L12 CrPt3 in Pm-3m was studied in r²SCAN+D4, where its spin moment per Cr atom equals 3.12 μB and its spin moment per Pt atom equals 0.05 μB. Measurements on it find an ordered moment of 2.22 μB (for Cr, 300 K, ordered alloy) and an ordered moment of 0.27 μB (Cu3Au (L1_2) type, for Pt, 298 K, antiparallel to Cr moment, neutron diffraction).

cubic Cr3Si in Pm-3n was studied in r²SCAN, where its spin moment per Cr atom equals 1.01 μB.

Within BLYP, CrP4 in C2/c is found to have a spin moment per Cr atom of 1.10 μB.